Computed values

| formula | space group | method | remark | result |
|---|---|---|---|---|
| trigonal Pb₄SSeTe₂ | P3m1 | SevenNet-l3i5 (machine-learned potential) | - | conventional cell volume 319.2 Å³; number of formula units Z 1 |
| orthorhombic Ba₂CoS₃ | Pnma | r²SCAN | - | conventional cell volume 635.0 Å³; number of formula units Z 4 |
| orthorhombic TiMnP | Pnma | r²SCAN | - | conventional cell volume 155.0 Å³; number of formula units Z 4 |
| rock-salt SnSe | Fm-3m | GGA-PBEsol | - | conventional cell volume (8 atoms) 209.8 Å³ |
| MoPt2-type VPt2 | Immm | GGA-PBE | - | conventional cell volume 88.18 Å³; number of formula units Z 2 |
| tetragonal ordered BaTe₀.₅Se₀.₅ | P4/mmm | PET-OMAD-S (machine-learned potential) | - | conventional cell volume 155.1 Å³; number of atoms in the cell 4 |
| MgGeP2 | I-42d | r²SCAN | - | conventional cell volume (16 atoms) 352.5 Å³ |
| tetragonal Cs₂AuBiBr₆ | P4/mmm | GGA-PBEsol | - | conventional cell volume 357.9 Å³; number of formula units Z 1 |
| Heusler Cu2ZrAl | Fm-3m | r²SCAN | - | conventional cell volume 238.7 Å³; number of formula units Z 4 |
| tetragonal LaCdAsO | P4/nmm | r2SCAN+rVV10 | - | conventional cell volume (8 atoms) 163.4 Å³ |
| tetragonal Rb₁₀Au₄O₃ | I4/mmm | r²SCAN | - | conventional cell volume (34 atoms) 1184 Å³ |
| monoclinic AlB₂N₂As | Cm | r2SCAN+rVV10 | - | conventional cell volume 168.7 Å³; number of formula units Z 2 |
| Cs2Li3I5 | C2/m | PET-MAD-S 1.6 (machine-learned potential) | - | conventional cell volume (20 atoms) 777.8 Å³ |
| monoclinic TiSn₃S₈ | P2/m | HSE06+D3 | - | conventional cell volume (Z = 1) 270.3 Å³ |
| tetragonal AlNiPt₂ | P4/mmm | optB86b-vdW | - | conventional cell volume (4 atoms) 54.54 Å³; volume per atom 13.64 Å³ |
| half-Heusler ZrPdSn | - | r2SCAN+rVV10 | - | conventional cell volume 255.3 Å³; number of atoms in the cell 12 |
| triclinic Na₂Ni₃RuO₈ | P1̄ | r2SCAN+U | - | conventional cell volume 163.4 Å³; number of atoms in the cell 14 |
| orthorhombic Ba₂Ca₂Mg₃ | Cmmm | r²SCAN | - | conventional cell volume 553.1 Å³; number of atoms in the cell 14 |
| monoclinic ordered PdGe₀.₅Si₀.₅ | P2₁/m | GGA-PBEsol | - | conventional cell volume 121.9 Å³; number of atoms in the cell 8; volume per atom 15.23 Å³ |
| BaTaNb3O6 | I4/mmm | r²SCAN | - | conventional cell volume (Z = 4) 575.8 Å³ |
| orthorhombic ZrGeO₄ | Cmmm | rigid-ion Morse (force field) | - | conventional cell volume 132.7 Å³; number of atoms in the cell 12; volume per atom 11.06 Å³ |
| Pd3AuH | Pm-3m | GGA-PBE | - | conventional cell volume (5 atoms) 66.25 Å³ |
| trigonal CdMn₂SiO₆ | P3̄m1 | PET-OMat-S (machine-learned potential) | not the ground state | conventional cell volume (Z = 1) 114.8 Å³; volume per atom 11.48 Å³ |
| tetragonal Ba₂BiO₃F | P4/nmm | GGA-PBEsol | - | conventional cell volume (14 atoms) 279.0 Å³ |
| monoclinic NiFe₂Se₄ | C2/m | r²SCAN | doubtful | conventional cell volume 248.9 Å³; number of formula units Z 2 |
| hexagonal CoAg | P6₃/mmc | EAM (force field) | - | conventional cell volume 57.19 Å³; number of formula units Z 2 |
| trigonal MgGa₂Te₂S₂ | P3̄m1 | r2SCAN+rVV10 | - | conventional cell volume (Z = 1) 181.4 Å³; volume per atom 25.92 Å³ |
| rhombohedral Ni₂CuSi₄ | R3̄m | r²SCAN | - | conventional cell volume (hexagonal axes) 276.8 Å³; number of atoms in the cell 21 |
| CrVO4-type InPO₄ | - | LDA | - | conventional cell volume (24 atoms) 282.7 Å³; volume per atom 11.78 Å³ |
| orthorhombic Ti₂VO₆ | Pnnm | HSE | - | conventional cell volume (Z = 2) 192.9 Å³ |
| tetragonal Hf₄TiN₅ | I4/mmm | GGA-PBE | - | conventional cell volume 225.5 Å³; number of formula units Z 2; volume per atom 11.27 Å³ |
| monoclinic LaCo₃P₂ | C2/m | r²SCAN | - | conventional cell volume 519.5 Å³; number of atoms in the cell 36 |